DFT results

crystal & space group & functional & remark & result \\
\hline
CsCl-type FeAl & - & optB88-vdW & - & unit cell volume (Z = 1) 23.54 Å³ \\
Ba$_{17}$HgCr$_{12}$S$_{36}$ & P1, triclinic & hybrid DFT (HSE06) & - & volume of the unit cell 1569 Å³; number of formula units Z 1 \\
VCoSi & Pnma & DFT (PBE) & - & volume of the unit cell 144.5 Å³; number of atoms in the cell 12 \\
K$_{3}$Tl$_{3}$AgBr$_{8}$ & C2/m, monoclinic & r2SCAN+rVV10 & - & unit cell volume (Z = 2) 1100 Å³ \\
YAg$_{3}$Si$_{2}$ & P6/mmm, hexagonal & PET-OMat-S (machine-learned potential) & - & unit-cell volume 114.2 Å³; number of formula units Z 1; volume per atom 19.03 Å³ \\
Fe$_{3}$Al & Fm$\bar{3}$m, cubic & DFT (r2SCAN) & - & unit cell volume 193.2 Å³; number of formula units Z 4 \\
ε-In$_{2}$S$_{3}$ & - & DFT (r2SCAN) & - & unit cell volume (hexagonal axes, 30 atoms) 669.0 Å³ \\
BeZnSi$_{2}$P$_{4}$ & I$\bar{4}$, tetragonal & DFT (r2SCAN) & - & unit cell volume (Z = 2) 284.6 Å³ \\
ZrTi$_{3}$Co$_{2}$Pb$_{2}$ & Pm, monoclinic & r2SCAN+rVV10 & - & conventional cell volume 145.8 Å³; number of formula units Z 1; volume per atom 18.23 Å³ \\
InNbO$_{4}$ & Cmmm, orthorhombic & hybrid DFT (HSE06) & - & unit cell volume (Z = 2) 147.4 Å³; volume per atom 12.28 Å³ \\
In$_{2}$Ga$_{4}$Sn & Cmmm, orthorhombic & DFT (r2SCAN) & - & unit cell volume 307.7 Å³; number of atoms in the cell 14 \\
CrAu$_{2}$Pd & P4/mmm, tetragonal & hybrid DFT (HSE06) & - & conventional cell volume (Z = 1) 65.41 Å³ \\
ZrTi$_{2}$C$_{3}$ & I4/mmm, tetragonal & DFT (PBEsol) & - & cell volume 131.2 Å³; number of formula units Z 2; volume per atom 10.94 Å³ \\
Ga$_{4}$Te$_{2}$SeS & R3m, rhombohedral & r2SCAN+D3(BJ) & - & volume of the unit cell (hexagonal axes, 24 atoms) 637.9 Å³ \\
ZrZn5 & Cmmm & HISS & - & unit cell volume 191.9 Å³; number of atoms in the cell 12 \\
BaGa$_{2}$Te$_{4}$ & I422, tetragonal & r2SCAN+rVV10 & - & unit cell volume 486.5 Å³; number of formula units Z 2; volume per atom 34.75 Å³ \\
Y2CBrCl & P1 & HSE06+D3 & - & unit cell volume 346.5 Å³; number of atoms in the cell 15 \\
Ca3YGeSi5 & Amm2 & DFT (r2SCAN) & - & cell volume V 426.4 Å³; number of formula units Z 2 \\
ScMoAl & Amm2, orthorhombic & DFT (r2SCAN) & - & unit cell volume 431.3 Å³; number of formula units Z 8 \\
Mo$_{2}$S$_{3}$Se & P3m1, trigonal & GFN1-xTB (tight binding) & doubtful: it relaxed to a cell whose proportions differ from the given one's by over 8% & volume of the unit cell (6 atoms) 110.7 Å³ \\
AgAl$_{4}$Sb$_{3}$Te$_{2}$ & I$\bar{4}$m2, tetragonal & r2SCAN+rVV10 & - & cell volume V (20 atoms) 593.0 Å³ \\
Pd$_{3}$In & Pm$\bar{3}$m, cubic & DFT (r2SCAN) & - & unit-cell volume (Z = 1) 63.96 Å³ \\
MnPd$_{4}$ & I4/m, tetragonal & DFT (r2SCAN) & - & volume of the conventional unit cell (10 atoms) 149.0 Å³; volume per atom 14.90 Å³ \\
Li4P & I41/amd & DFT (r2SCAN) & - & volume of the conventional unit cell 409.4 Å³; number of atoms in the cell 20 \\